r2SCAN run on covellite copper(II) sulfide in No. 194 finished: average voltage vs. Li down to 0.05 V = 1.60 V, specific capacity for lithium down to 0.05 V = 701 mAh/g, relative volume change upon reaction with lithium down to 0.05 V = 96 %